Formula; Space group; Method; Result
TiHf2S6; C2/m; rev-vdW-DF2; "unit cell volume 376.9 Å³; number of atoms in the cell 18"
CdSbS2Cl; Pnma; DFT (LDA); "cell volume V 446.0 Å³; number of atoms in the cell 20; volume per atom 22.30 Å³"
CoFe3O6; R-3; DFT-r2SCAN; "cell volume (hexagonal axes) 577.8 Å³; number of formula units Z 6"
Cd2Sr2P3; C2/m; PET-OMAD-S (machine-learned potential); unit cell volume (Z = 4) 660.5 Å³
Bi3Sr4SbO14; C2/m; DFT-PBEsol; "conventional cell volume 650.4 Å³; number of formula units Z 2"
PbCdNa2S2Se2; Fmm2; DFT-PBEsol; "volume of the unit cell 931.6 Å³; number of formula units Z 4"
titanium(II) telluride; P4/nmm; r²SCAN+D3(BJ); "volume of the conventional unit cell (Z = 2) 88.96 Å³; volume per atom 22.24 Å³"
AlZrNbN3; I4mm; MACE-MPA-0 (machine-learned potential); "unit cell volume 131.3 Å³; number of atoms in the cell 12; volume per atom 10.94 Å³"
ordered Ga0.4Al0.6N; Imm2; DFT-r2SCAN; "conventional cell volume (20 atoms) 216.1 Å³; volume per atom 10.81 Å³"
CuAu-ordered Ga2AsP; -; PET-OMAD-S (machine-learned potential); "conventional cell volume 85.48 Å³; number of formula units Z 1"
Sn2ZnMo3V6; Immm; DFT-PBEsol; conventional cell volume (24 atoms) 353.8 Å³
NiRhSiGe3; Cm; DFT-PBEsol; "unit cell volume 186.5 Å³; number of formula units Z 2"
RhTe2; Pa-3; DFT-PBEsol; "volume of the unit cell 265.3 Å³; number of formula units Z 4"
CuIr4; I4/m; PET-OMat-S (machine-learned potential); "unit cell volume 140.5 Å³; number of formula units Z 2; volume per atom 14.05 Å³"
Sc2YCa; P4mm; DFT-r2SCAN; "cell volume 124.9 Å³; number of atoms in the cell 4"
SnPt2U2; P4/mbm; PET-OMat-S (machine-learned potential); "volume of the unit cell (Z = 2) 221.4 Å³; volume per atom 22.14 Å³"